First-principles data

Task: estimate the DFT-HSE06 result for the (100) surface of PtSnS in Pca2$_{1}$, orthorhombic (t$_{film}$ = 9.2 Å) (remark: doubtful: the k-points may have missed a band edge, or a crossing of bands).
Answer: surface IP 4.90 eV

Task: estimate the DFT-r2SCAN result for the (100) surface of Li$_{2}$Ag$_{4}$P$_{6}$O$_{18}$·2H$_{2}$O in P-1, triclinic (terminated by AgO$_{2}$ over H, from the bulk band edges).
Answer: surface IP 6.03 eV

Task: estimate the PBE0@PBE result for a two-dimensional crystal of 1T-hafnium disulphide in P-3m1, trigonal (thickness of 3 layers).
Answer: surface IP 7.26 eV

Q: What does DFT-HSE06 give for the (001) surface of ordered MgSn$_{0.5}$Si$_{0.5}$As$_{2}$ in I-4, tetragonal (terminated by a half layer of As over MgSn, from the bulk band edges)?
A: The surface IP is 5.62 eV.

Task: estimate the DFT-r2SCAN result for the (100) surface of Ba$_{2}$InSn in P2$_{1}$/m, monoclinic (terminated by Sn over Ba, from the bulk band edges).
Answer: surface IP 3.12 eV

Q: What does DFT-HSE06 give for the (010) surface of In$_{5}$As$_{3}$S$_{3}$ in Pmm2, orthorhombic (terminated by InAs over InAs and InS, from the bulk band edges)?
A: The surface IP is 5.09 eV.

Q: What does DFT-r2SCAN give for the (110) surface of plattnerite (lead(IV) oxide)?
A: The surface IP is 7.79 eV.

Task: estimate the DFT-r2SCAN result for the (011) surface of CuGaSeS in I2$_{1}$2$_{1}$2$_{1}$, orthorhombic (terminated by Cu over Se, from the bulk band edges).
Answer: surface IP 5.06 eV

Q: What does r2SCAN+rVV10 give for the (010) surface of Hf2N2O in P21/m (6.8 Å film)?
A: The surface IP is 4.47 eV.

Task: estimate the DFT-HSE06 result for the (010) surface of BaAl4S7 in Pmn21 (ending in BaS3 over 2 Al, from the bulk band edges).
Answer: surface IP 6.83 eV

Q: What does DFT-PBEsol give for the (11-20) surface of Rb$_{2}$MgFeH$_{6}$ in P-3m1, trigonal (t$_{film}$ = 11.9 Å)?
A: The surface IP is 2.41 eV.

Q: What does DFT-HSE06 give for the (11-20) surface of Ga$_{2}$AlBAs$_{4}$ in R3m, rhombohedral (t$_{film}$ = 7.7 Å)?
A: The surface IP is 5.50 eV.

Q: What does HSE12 give for the (11-20) surface of SrCuBi in P6$_{3}$/mmc, hexagonal (t$_{film}$ = 4.6 Å)?
A: The surface IP is 4.16 eV.

Q: What does DFT-HSE06 give for the (210) surface of pyrite-type GeN$_{2}$ (terminated by a half layer of N over a half layer of Ge, a half layer of N and N, from the bulk band edges)?
A: The surface IP is 6.30 eV.

Task: estimate the r2SCAN+U result for the (100) surface of orthorhombic dysprosium orthoferrite (terminated by 2 O over Dy, from the bulk band edges) (remark: 4f levels left out).
Answer: surface IP 6.26 eV

Task: estimate the DFT-r2SCAN result for the (11-1) surface of SrP$_{2}$ in P2$_{1}$/c, monoclinic (terminated by P over P, Sr and P, from the bulk band edges).
Answer: surface IP 3.81 eV